Within DFT (r2SCAN), Ba1 Ga1 Mg2 Si1 (I4mm) is found to have a plasma energy of 3.7 eV, a root mean square Fermi speed of 0.65 ×10⁶ m/s, a states of both spins at Fermi level of 0.31 per eV per atom, an electron phonon coupling lambda of 0.26, a transport electron phonon coupling of 0.26 and a phonon energy below which half of the transport coupling lies of 14 meV.
Within DFT (r2SCAN), Sr3Al2Sn2 (Immm) is found to have a plasma energy of 2.3 eV, a root mean square Fermi speed of 0.47 ×10⁶ m/s, a states of both spins at Fermi level of 0.30 per eV per atom, an electron phonon coupling lambda of 0.37, a transport electron phonon coupling of 0.38 and a phonon energy below which half of the transport coupling lies of 13 meV.
Ge2 Zn2 Zr1 (Cmcm) was studied in DFT (r2SCAN), where its plasma energy (a) equals 4.1 eV, its plasma energy (b) equals 2.8 eV and its plasma energy (c) equals 4.1 eV.
Ga1 Rh1 Th1 (P6̄2m) was studied in DFT (r2SCAN), where its plasma energy equals 3.3 eV, its root mean square Fermi speed equals 0.39 ×10⁶ m/s, its states of both spins at Fermi level equals 0.57 per eV per atom, its electron phonon coupling lambda equals 0.46, its transport electron phonon coupling equals 0.46 and its phonon energy below which half of the transport coupling lies equals 12 meV.